{"formula": "Mg3Sb2O8", "sg": "R-3m", "xc": "r²SCAN+rVV10", "volume of the conventional unit cell (hexagonal axes, Z = 3) [Å³]": 460.8}
{"formula": "SiC", "sg": "P3m1", "xc": "PBEsol", "volume of the conventional unit cell [Å³]": 103.3, "number of formula units Z": 5, "volume per atom [Å³]": 10.33}
{"formula": "rock-salt YN", "xc": "WC", "volume of the conventional unit cell [Å³]": 115.1, "number of atoms in the cell": 8, "volume per atom [Å³]": 14.39}
{"formula": "Zn5Zr", "sg": "Cmmm", "xc": "PBEsol", "volume of the conventional unit cell [Å³]": 183.9, "number of formula units Z": 2}
{"formula": "Cu3Nb", "sg": "I4/mmm", "xc": "PET-OMat-S (machine-learned potential)", "volume of the conventional unit cell [Å³]": 108.1, "number of atoms in the cell": 8, "volume per atom [Å³]": 13.52}
{"formula": "Os2Ce2Si2C", "sg": "C2/m", "xc": "r2SCAN", "volume of the conventional unit cell [Å³]": 253.0, "number of formula units Z": 2, "volume per atom [Å³]": 18.07}
{"formula": "SnPd", "sg": "P63/mmc", "xc": "HSE06", "volume of the conventional unit cell [Å³]": 80.14, "number of atoms in the cell": 4}
{"formula": "LaHfAs2", "sg": "R-3m", "xc": "r2SCAN", "volume of the conventional unit cell (hexagonal axes) [Å³]": 287.2, "number of formula units Z": 3}
{"formula": "Os3V2", "sg": "I4/mmm", "xc": "AM05", "volume of the conventional unit cell [Å³]": 135.2, "number of atoms in the cell": 10, "volume per atom [Å³]": 13.52}
{"formula": "KSi", "sg": "P-43n", "xc": "HSE06", "volume of the conventional unit cell [Å³]": 2010, "number of formula units Z": 32}
{"formula": "1T-NiTe2", "sg": "P-3m1", "xc": "r²SCAN+D4", "volume of the conventional unit cell [Å³]": 68.16, "number of atoms in the cell": 3}
{"formula": "hexagonal close-packed Al", "xc": "SevenNet-0 (machine-learned potential)", "volume of the conventional unit cell [Å³]": 32.91, "number of atoms in the cell": 2}